{"formula": "Fm-3m La(100) on P-1 HfZrO4(001) [baddeleyite (001)]", "xc": "r²SCAN+rVV10", "remark": "this method failed a lab check: work of separation", "work per unit area to separate the interface into two free surfaces [J m⁻²]": 2.33}
{"formula": "NbO2(100) deposited on InN(10-10)", "xc": "r²SCAN+rVV10", "work per unit area to separate the interface into two free surfaces [J m⁻²]": 1.30, "shortest nearest-neighbor distance across the interface [angstrom]": 1.93, "interfacial dipole energy [eV]": -0.75}
{"formula": "Im-3m Na(110) on P4/mmm FeNi(100)", "xc": "r²SCAN+rVV10", "work per unit area to separate the interface into two free surfaces [J m⁻²]": 1.65, "shortest nearest-neighbor distance across the interface [angstrom]": 2.80, "V_CPD [eV]": -1.51}
{"formula": "Sb(0001)/TaN-ended tungsten carbide-structured TaN(10−11) interface", "xc": "r²SCAN+rVV10", "reversible work per unit area to separate the interface into two free surfaces [J m⁻²]": 1.40, "W_adh (upper limit 2 × metal surface energy) [J m⁻²]": 0.60, "wetting angle θ [deg]": 0, "interfacial spacing d [angstrom]": 2.54}
{"formula": "Na(110) deposited on CaTi2O4(001)", "xc": "r²SCAN+rVV10", "work per unit area to separate the interface into two free surfaces [J m⁻²]": 0.745, "shortest nearest-neighbor distance across the interface [angstrom]": 2.29, "V_CPD [eV]": 0.118}
{"formula": "TiAl(101)/MgF2(101) interface", "xc": "r²SCAN+rVV10", "remark": "this method failed a lab check: a work of adhesion's change between two substrates", "reversible work per unit area to separate the interface into two free surfaces [J m⁻²]": 0.71, "W_adh (upper limit 2 × metal surface energy) [J m⁻²]": 0.71, "wetting angle θ [deg]": 131}
{"formula": "Rh(110) deposited on AuSn(0001)", "xc": "r²SCAN+rVV10", "work per unit area to separate the interface into two free surfaces [J m⁻²]": 3.54, "shortest nearest-neighbor distance across the interface [angstrom]": 2.54, "V_CPD [eV]": 0.194}
{"formula": "NiAl(110)/C49-structured TiSi2(111) interface", "xc": "r²SCAN+rVV10", "remark": "this method failed its lab check", "reversible work per unit area to separate the interface into two free surfaces [J m⁻²]": 2.56, "W_adh (upper limit 2 × metal surface energy) [J m⁻²]": 2.56, "wetting angle θ [deg]": 74}
{"formula": "IrO2(100) deposited on Pd7Se2(001)", "xc": "r²SCAN+rVV10", "work per unit area to separate the interface into two free surfaces [J m⁻²]": 2.02, "shortest nearest-neighbor distance across the interface [angstrom]": 2.03, "V_CPD [eV]": 1.34}
{"formula": "XeF2(110) deposited on Bi4Ge3O12(110)", "xc": "r²SCAN+rVV10", "work per unit area to separate the interface into two free surfaces [J m⁻²]": 0.26, "shortest nearest-neighbor distance across the interface [angstrom]": 2.73, "interfacial dipole energy [eV]": -0.43}
{"formula": "R-3m Ba2NF(0001) on R-3m Bi2Te3(0001)", "xc": "r²SCAN+rVV10", "work per unit area to separate the interface into two free surfaces [J m⁻²]": 0.42, "shortest nearest-neighbor distance across the interface [angstrom]": 3.20}
{"formula": "Pd3Sn(100) deposited on LaAsTe(001)", "xc": "r²SCAN+rVV10", "remark": "this method failed a lab check: work of separation", "work per unit area to separate the interface into two free surfaces [J m⁻²]": 2.34}